Calculated properties

HSE06 with spin–orbit coupling run on LiNiH3 (Pm-3m), electrons finished: 600 K Seebeck coefficient when doped to 1e+18 carriers per cubic centimeter = -3 μV K⁻¹, 600 K Seebeck coefficient when doped to 1e+19 carriers per cubic centimeter = -3 μV K⁻¹, 600 K Seebeck coefficient when doped to 1e+20 carriers per cubic centimeter = -3 μV K⁻¹, 600 K Seebeck coefficient when doped to 1e+21 carriers per cubic centimeter = -2 μV K⁻¹
HSE06 with spin–orbit coupling run on tetragonal Mg2Ir5SiB2 (P4/mbm, tetragonal), p-type carriers finished: 600 K Seebeck coefficient when doped to 1e+18 carriers per cubic centimeter = 7 μV K⁻¹, 600 K Seebeck coefficient when doped to 1e+19 carriers per cubic centimeter = 7 μV K⁻¹, 600 K Seebeck coefficient when doped to 1e+20 carriers per cubic centimeter = 7 μV K⁻¹
HSE06 with spin–orbit coupling run on trigonal CaCO3 (P321, trigonal), p-type carriers finished: 600 K Seebeck coefficient when doped to 1e+18 carriers per cubic centimeter = 834 μV K⁻¹, 600 K Seebeck coefficient when doped to 1e+19 carriers per cubic centimeter = 635 μV K⁻¹, 600 K Seebeck coefficient when doped to 1e+20 carriers per cubic centimeter = 437 μV K⁻¹, 600 K Seebeck coefficient when doped to 1e+21 carriers per cubic centimeter = 241 μV K⁻¹
r2SCAN with spin–orbit coupling run on monoclinic indium tantalum oxide (InTa3O9) (P21/m, monoclinic), electrons as charge carriers finished: 600 K Seebeck coefficient when doped to 1e+18 carriers per cubic centimeter = -608 μV K⁻¹, 600 K Seebeck coefficient when doped to 1e+19 carriers per cubic centimeter = -411 μV K⁻¹, 600 K Seebeck coefficient when doped to 1e+20 carriers per cubic centimeter = -223 μV K⁻¹, 600 K Seebeck coefficient when doped to 1e+21 carriers per cubic centimeter = -90 μV K⁻¹
HSE06 with spin–orbit coupling run on Ba2CaMoO6 (Fm-3m), holes finished: 600 K Seebeck coefficient when doped to 1e+18 carriers per cubic centimeter = 824 μV K⁻¹, 600 K Seebeck coefficient when doped to 1e+19 carriers per cubic centimeter = 625 μV K⁻¹, 600 K Seebeck coefficient when doped to 1e+20 carriers per cubic centimeter = 427 μV K⁻¹, 600 K Seebeck coefficient when doped to 1e+21 carriers per cubic centimeter = 230 μV K⁻¹
HSE06 with spin–orbit coupling run on rhombohedral ScIn(BO3)2 (R-3, rhombohedral), electrons as charge carriers finished: 600 K Seebeck coefficient when doped to 1e+18 carriers per cubic centimeter = -532 μV K⁻¹, 600 K Seebeck coefficient when doped to 1e+19 carriers per cubic centimeter = -335 μV K⁻¹, 600 K Seebeck coefficient when doped to 1e+20 carriers per cubic centimeter = -158 μV K⁻¹, 600 K Seebeck coefficient when doped to 1e+21 carriers per cubic centimeter = -83 μV K⁻¹
r2SCAN with spin–orbit coupling run on SrAu2F8 (I422), holes (remark: The holes are so heavy that they may hop rather than move in bands, which the calculation assumes) finished: 600 K Seebeck coefficient when doped to 1e+18 carriers per cubic centimeter = 852 μV K⁻¹, 600 K Seebeck coefficient when doped to 1e+19 carriers per cubic centimeter = 654 μV K⁻¹, 600 K Seebeck coefficient when doped to 1e+20 carriers per cubic centimeter = 455 μV K⁻¹, 600 K Seebeck coefficient when doped to 1e+21 carriers per cubic centimeter = 256 μV K⁻¹
r2SCAN with spin–orbit coupling run on orthorhombic BiTa2O6F (Imma, orthorhombic), p-type carriers finished: 600 K Seebeck coefficient when doped to 1e+18 carriers per cubic centimeter = 825 μV K⁻¹, 600 K Seebeck coefficient when doped to 1e+19 carriers per cubic centimeter = 626 μV K⁻¹, 600 K Seebeck coefficient when doped to 1e+20 carriers per cubic centimeter = 428 μV K⁻¹, 600 K Seebeck coefficient when doped to 1e+21 carriers per cubic centimeter = 230 μV K⁻¹